Computed values

formula & symmetry & theory & remark & result \\
\hline
orthorhombic Sc$_{3}$AuO (scandium gold oxide) & Imma, #74 & r2SCAN & - & volume of the conventional unit cell (20 atoms) 332.6 Å³; volume per atom 16.63 Å³ \\
hexagonal yttrium oxide & P-3m1, #164 & SevenNet-0 (machine-learned potential) & - & unit cell volume (Z = 1) 69.57 Å³; volume per atom 13.91 Å³ \\
NaLiSe2 & P3m1 & SevenNet-l3i5 (machine-learned potential) & - & unit-cell volume 183.8 Å³; number of atoms in the cell 8 \\
tetragonal Ba$_{4}$CaO$_{5}$ (barium calcium oxide) & I4/m, #87 & r2SCAN & - & cell volume V 395.1 Å³; number of formula units Z 2 \\
hexagonal NaBaV$_{3}$O$_{9}$ (sodium barium vanadium oxide) & P-6c2, #188 & r²SCAN+rVV10 & - & cell volume V 464.8 Å³; number of formula units Z 2 \\
orthorhombic silicon carbide (SiC) & Imm2, #44 & SevenNet-0 (machine-learned potential) & - & cell volume 126.0 Å³; number of formula units Z 6 \\
tetragonal intermetallic Ni$_{5}$Cu$_{4}$ & I4/mmm, #139 & MEAM (force field) & - & cell volume V 203.3 Å³; number of formula units Z 2; volume per atom 11.30 Å³ \\
monoclinic Ag$_{2}$CdAlTe$_{4}$ (silver cadmium aluminum telluride) & C2, #5 & r²SCAN+D4 & - & unit-cell volume (Z = 2) 504.1 Å³; volume per atom 31.51 Å³ \\
triclinic intermetallic Ti$_{4}$Ta$_{4}$CrMo & P-1, #2 & r²SCAN+SOC & - & cell volume (Z = 1) 166.4 Å³ \\
cubic HfPtSi (hafnium platinum silicide) & F-43m, #216 & PBE & - & volume of the conventional unit cell (12 atoms) 226.6 Å³; volume per atom 18.88 Å³ \\
monoclinic CuHgAlTe$_{3}$ (copper mercury aluminum telluride) & Cm, #8 & PBEsol & - & volume of the unit cell (12 atoms) 349.7 Å³; volume per atom 29.15 Å³ \\
hexagonal LaNiSb (lanthanum nickel antimonide) & P6$_{3}$/mmc, #194 & PET-OMat-S (machine-learned potential) & - & cell volume 286.4 Å³; number of formula units Z 4; volume per atom 23.86 Å³ \\
triclinic Bi$_{15}$InNb$_{16}$O$_{64}$ (bismuth indium niobium oxide) & P1, #1 & r2SCAN & - & unit cell volume (96 atoms) 1306 Å³; volume per atom 13.60 Å³ \\
orthorhombic InGa$_{2}$P$_{2}$Sb & Imm2, #44 & PET-OMat-S (machine-learned potential) & - & unit cell volume 306.6 Å³; number of formula units Z 2 \\
tetragonal ZrMnGe$_{2}$ (zirconium manganese germanide) & P4/nmm, #129 & PET-OMat-S (machine-learned potential) & - & cell volume V (Z = 2) 134.2 Å³ \\
trigonal InGaPAs & P3m1, #156 & PBEsol & - & cell volume (4 atoms) 96.06 Å³ \\
orthorhombic sodium perchlorate (NaClO$_{4}$) & C222$_{1}$, #20 & PBE & - & unit cell volume 368.9 Å³; number of atoms in the cell 24 \\
monoclinic barium carbide (BaC$_{2}$) & C2/c, #15 & r2SCAN & doubtful: the cell isn't fully relaxed & conventional cell volume (12 atoms) 281.9 Å³; volume per atom 23.49 Å³ \\
Ta4NbCN4 & P3m1 & PBEsol & - & conventional cell volume (Z = 1) 107.5 Å³ \\
Ac2Si2S7 & P41212 & HSE06 & - & cell volume V 1166 Å³; number of atoms in the cell 44 \\
MgCdSc8Zr2 & I4/mmm & PBEsol & - & cell volume 543.9 Å³; number of formula units Z 2 \\
tetragonal sodium zinc antimonide (NaZnSb) & P4/nmm, #129 & r2SCAN & - & conventional cell volume (Z = 2) 145.5 Å³ \\
hexagonal Sr$_{3}$InN$_{3}$ (strontium indium nitride) & P6$_{3}$/m, #176 & PBEsol & - & cell volume (Z = 2) 279.8 Å³ \\
hexagonal mercuric oxide & - & MACE-MPA-0+D3(BJ) (machine-learned potential) & - & unit-cell volume (6 atoms) 101.1 Å³ \\